Calculated properties

[vdW-DF2] CaSbO₃ (R-3, No. 148): cell volume (hexagonal axes, Z = 6) = 458.4 Å³
[SevenNet-l3i5 (machine-learned potential)] YScSi (I4/mmm): cell volume = 274.3 Å³, number of formula units Z = 4
[DFT (PBE)] NdNiGe3 (Cmmm): cell volume (Z = 4) = 381.0 Å³, volume per atom = 19.05 Å³
[DFT-LDA] WMgS₄ (C2/c, No. 15): cell volume (24 atoms) = 489.1 Å³
[mBEEF] Ti3Sn (Pm-3n): cell volume = 140.6 Å³, number of atoms in the cell = 8
[r2SCAN meta-GGA] NbHf₅C₆ (C2/m, No. 12): cell volume (Z = 2) = 292.9 Å³
[HSE06 hybrid DFT] MgSnF6 (R-3): cell volume (hexagonal axes) = 351.3 Å³, number of formula units Z = 3, volume per atom = 14.64 Å³
[MACE-MPA-0 (machine-learned potential)] Al₂RuB₆ (R-3m, No. 166): cell volume (hexagonal axes) = 227.6 Å³, number of formula units Z = 3, volume per atom = 8.430 Å³
[r2SCAN meta-GGA] PtCo (P6₃/mmc, No. 194): cell volume = 53.64 Å³, number of formula units Z = 2
[r2SCAN meta-GGA] RuFe₄Mn (F-43m, No. 216): cell volume = 304.8 Å³, number of formula units Z = 4
[DFT (PBEsol)] Au₃BaSi (P4/nmm, No. 129): cell volume = 223.2 Å³, number of atoms in the cell = 10
[r2SCAN+D3(BJ)] tantalum disulfide (Pa-3, No. 205): cell volume (Z = 4) = 219.9 Å³